Calculated properties

tetragonal ZrAu in P4/nmm, tetragonal by DFT-r2SCAN -> shear modulus of elasticity 60.4 GPa, modulus of elasticity 158 GPa, Poisson ratio (ν) 0.31, D_calc 12 g cm⁻³, modulus of hydrostatic compression 137 GPa, universal anisotropy index (5G_V/G_R + K_V/K_R − 6) 0.43
monoclinic KSr2SbBr8 in P2/m, monoclinic by r²SCAN+rVV10 -> conduction-band effective mass 0.95 mₑ
Ca13Nb3Si8O36 in P1 by DFT-r2SCAN -> calculated band-gap energy 0.87 eV
film of hexagonal Hf3Al3C5 (0001) on cubic NiMnSb (100) by r²SCAN+rVV10 -> interface separation energy 3.49 J/m^2, minimum distance across the interface d_min 2.10 angstrom, Φ(Hf3Al3C5) − Φ(NiMnSb) -0.69 eV
InAl3Sb4 in P-43m, Sb on Al's site, in the growth that favours it most by r²SCAN+rVV10 with HSE06 band edges -> formation energy (E_F = E_g/2) 1.52 eV
alpha-quartz SiO2 in P3221, C on Si's site next to interstitial Cu by DFT-r2SCAN (remark: the host may rearrange around C_Si–Cu_i(-1); C_Si–Cu_i can rearrange into a lower defect) -> ε(0/−) − E_v 4.43 eV
monoclinic La4AsN2Te2 in C2/m, monoclinic by r²SCAN+rVV10 -> shear modulus of elasticity 27.9 GPa, modulus of elasticity 71.2 GPa, Poisson ratio (ν) 0.28, D_calc 6.17 g cm⁻³, modulus of hydrostatic compression 53.2 GPa, universal anisotropy index (5G_V/G_R + K_V/K_R − 6) 0.20
monoclinic CuS2O5 in C2/c, monoclinic by r²SCAN+rVV10 -> single-crystal elastic constant C44 12.1 GPa, single-crystal elastic constant C55 16.0 GPa, single-crystal elastic constant C66 8.7 GPa, single-crystal elastic constant C15 4.3 GPa, single-crystal elastic constant C25 -13.5 GPa, single-crystal elastic constant C35 -10.4 GPa